1. AgCs₂I₅Sr₂ (P4/mmm, #123): rev-vdW-DF2 volume of the unit cell 462.5 Å³, number of atoms in the cell 10, volume per atom 46.25 Å³
2. S₂Sr (I4/mcm, #140): r2SCAN volume of the unit cell (12 atoms) 288.5 Å³
3. BCoNi (Fmmm, #69): SevenNet-0 (machine-learned potential) volume of the unit cell (24 atoms) 209.6 Å³
4. Pd₂Rh (I4/mmm, #139): r2SCAN volume of the unit cell 88.32 Å³, number of formula units Z 2, volume per atom 14.72 Å³
5. Zn3TeO6 (R-3): r2SCAN volume of the unit cell (hexagonal axes) 672.6 Å³, number of atoms in the cell 60, volume per atom 11.21 Å³
6. Cs2PtSb2 (Cmcm): r²SCAN+rVV10 volume of the unit cell (Z = 4) 767.2 Å³, volume per atom 38.36 Å³
7. rock-salt LaSb (Fm-3m): PBEsol volume of the unit cell (Z = 4) 268.6 Å³, volume per atom 33.58 Å³
8. PbAu2Cl4 (P4/mmm): HSE06 volume of the unit cell 207.8 Å³, number of formula units Z 1